Within r²SCAN, a dilute B solute on Si's site in Fe2Si (P-3m1) (remark: with a chemical potential of -0.39 eV for the replaced atom) is found to have an enthalpy of solution from the pure element of 1.26 eV.
Within r²SCAN, a dilute Y impurity in vanadium aluminium carbide MAX phase (remark: it replaces V; with a chemical potential of -0.86 eV for the replaced atom) is found to have an enthalpy of solution from the pure element of 1.53 eV.
A dilute Ir impurity in omega-phase zirconium was studied in r²SCAN (remark: it replaces Zr), where its enthalpy of solution from the pure element equals -1.01 eV, its heat of solution ΔH_sol at the solubility limit equals 1.29 eV and its volume change of the host lattice equals -6.9 Å³ per solute atom.
Within r²SCAN, a dilute Ga impurity in Co7NiSi16 (Fm-3m, No. 225) (remark: it replaces Si; with a chemical potential of -0.25 eV for the replaced atom) is found to have an enthalpy of solution from the pure element of 0.40 eV.
Within r²SCAN, a dilute Pd impurity in L12 Fe3Ge (remark: it replaces Fe; with a chemical potential of -0.1 eV for the replaced atom) is found to have an enthalpy of solution from the pure element of 0.13 eV.
A dilute V impurity in CaF2-type cobalt disilicide was studied in r²SCAN (remark: it replaces Si; with a chemical potential of -0.25 eV for the replaced atom), where its enthalpy of solution from the pure element equals -0.17 eV.